Computed values

r2SCAN predicts that Ge7C (space group Amm2, no. 38) (-0.8% equibiaxial strain in (001)) has a distance from carbon to the furthest atom in its first coordination sphere of 2.232 Å and a (001) out-of-plane strain of 0.599 %.